At the r²SCAN level, a B_i center in Ni12La18O41 (#8) (remark: may include the filling of a band) shows a binding energy (BE) of one additional B atom of 1.10 eV.